## MgCdZn2S4 (Cm), +2.4% biaxial strain in the (001) plane
DFT (r2SCAN) results
longest center-to-vertex distance in the Cd coordination polyhedron: 2.554 angstrom
ε_⊥ (normal to the (001) plane): -2.688 %